{"compound": "K2Nb3SbO11", "space_group": "P-1", "method": "r²SCAN", "energy above the convex hull of competing phases [meV atom⁻¹]": 0}